Formula	Space group	Functional	Result
Ba3Ag2In	Cmmm	r2SCAN	mean Bader charge (Ba) 1.13 e; mean Bader charge (Ag) -1.07 e; mean Bader charge (In) -1.25 e
NiScGaO4	Imma	r2SCAN+U	mean Bader charge (Ni) 1.31 e; mean Bader charge (Sc) 2.09 e; mean Bader charge (Ga) 1.94 e; mean Bader charge (O) -1.33 e
BaGa4Se7	Pmn2_1	r2SCAN+rVV10	mean Bader charge (Ba) 1.55 e; mean Bader charge (Ga) 1.07 e; mean Bader charge (Se) -0.83 e
CsNb6S8	P-3	r2SCAN	mean Bader charge (Cs) 0.81 e; mean Bader charge (Nb) 1.38 e; mean Bader charge (S) -1.14 e
Pt2Cu3Zn6	P1	r2SCAN	mean Bader charge (Pt) -0.92 e; mean Bader charge (Cu) 0.00 e; mean Bader charge (Zn) 0.31 e
Pd3Au2B	Immm	r2SCAN	mean Bader charge (Pd) -0.02 e; mean Bader charge (Au) -0.12 e; mean Bader charge (B) 0.32 e
Ta7Cu10Ga34	Cmmm	r2SCAN	mean Bader charge (Ta) 0.80 e; mean Bader charge (Cu) -0.25 e; mean Bader charge (Ga) -0.09 e
C15H9F5N2O2SSe	P-1	r2SCAN+rVV10	mean Bader charge (F) -0.70 e